r²SCAN run on ZnTaPt2 (Pmm2) finished: crystal density = 17.04 g/cm³, nearest-neighbor distance averaged over all atoms = 2.725 angstrom, unit cell dimension a = 2.774 angstrom, b-axis lattice constant = 4.618 angstrom, c = 4.842 angstrom, mean Zn-site bond distance (CN = 12) = 2.799 angstrom
r²SCAN run on ordered Ge₀.₃₁₂₅Si₀.₆₈₇₅(010) slab (P1, no. 1), Ge-terminated, with Ge, Si and Si beneath, from the bulk band edges finished: surface electron affinity χ = 4.0 eV
r²SCAN run on intermetallic LaPdAl₂ (Cmcm, no. 63) finished: shear modulus of elasticity = 38.0 GPa, modulus of elasticity in tension = 98.4 GPa, Poisson's ratio = 0.30, crystal density = 5.78 g/cm³, bulk modulus −V(∂P/∂V) = 78.8 GPa, universal anisotropy = 0.75
r2SCAN+rVV10 run on cubic SrTe(100)/cubic CdTe(100) interface finished: work per unit area to separate the interface into two free surfaces = 0.607 J/m², shortest interfacial contact distance = 3.19 angstrom, interfacial dipole shift = -1.17 eV
HSE06+SOC run on barium palladium titanium oxide Ba₂PdTiO₆ (Fm3̄m, no. 225), mobile electrons finished: S (600 K, doping 1e+18 cm⁻³) = -678 μV K⁻¹, S (600 K, doping 1e+19 cm⁻³) = -480 μV K⁻¹, S (600 K, doping 1e+20 cm⁻³) = -281 μV K⁻¹, S (600 K, doping 1e+21 cm⁻³) = -92 μV K⁻¹
r2SCAN+SOC run on wurtz-stannite AgCd₂GaSe₄ (Pmn2₁, no. 31), mobile electrons finished: S (300 K, doping 1e+18 cm⁻³) = -209 μV K⁻¹, S (300 K, doping 1e+19 cm⁻³) = -70 μV K⁻¹
r²SCAN run on intermetallic AgZn₁₄Al (Amm2, no. 38) finished: imaginary part of the interband dielectric function at 0.5 eV = 59, imaginary part of the interband dielectric function at 0.75 eV = 18, imaginary part of the interband dielectric function at 1 eV = 19, imaginary part of the interband dielectric function at 1.25 eV = 31, imaginary part of the interband dielectric function at 1.5 eV = 56, imaginary part of the interband dielectric function at 2 eV = 46
r2SCAN+rVV10 run on cadmium aluminum bismuth telluride CdAlBiTe (R3m, no. 160) finished: shear modulus of elasticity = 19.5 GPa, modulus of elasticity in tension = 50.9 GPa, Poisson's ratio = 0.31, crystal density = 5.98 g/cm³, bulk modulus −V(∂P/∂V) = 44.2 GPa, universal anisotropy = 0.69
r2SCAN+U run on Ba4FePu3O12 (P-1) finished: theoretical band gap including spin-orbit coupling = 1.01 eV
optPBE-vdW run on gold zinc germanide Au₅Zn₄Ge (P4/mmm, no. 123), (110) facet, 4.5 Å film (remark: doubtful) finished: work function Φ = 4.8 eV
rVV10 run on Ca₃Tl₃SeS₂Cl₃ (Cm, no. 8), -2% uniaxial strain along [100] finished: lowest ω_opt(Γ) (< 0 if imaginary) = 41.38 cm⁻¹
HSE run on rubidium magnesium hafnium sulfide Rb₂MgHfS₄ (P2/c, no. 13) finished: theoretical E_gap = 3.0 eV
PBEsol+DMFT run on Li₂FeGeSe₄ (Pmn2₁, no. 31) finished: theoretical E_gap = 0.9 eV
r2SCAN with HSE06 band edges run on Na₄MgTeO₆ (C2, no. 5), F replacing O (F_O), site 4c at 0.24 0.35 0.71 finished: (1+/0) defect level above the top of the valence band = 3.32 eV, (1+/0) defect level below the bottom of the conduction band = 1.28 eV, (0/1-) defect level above the top of the valence band = 3.74 eV, (0/1-) defect level below the bottom of the conduction band = 0.86 eV
r²SCAN run on strontium niobium oxide Sr₆Nb₂O₁₁ (P1, no. 1) finished: stiffness matrix element C11 = 152 GPa, stiffness matrix element C12 = 67.2 GPa, stiffness matrix element C13 = 61.9 GPa, stiffness matrix element C22 = 160 GPa, stiffness matrix element C23 = 62.6 GPa, stiffness matrix element C33 = 203 GPa
r²SCAN run on lithium calcium neptunium nitride LiCaNpN₃ (P2₁/m, no. 11) finished: hole effective mass along [010] = 7.8 mₑ, effective mass of holes in the [101] direction = 21 mₑ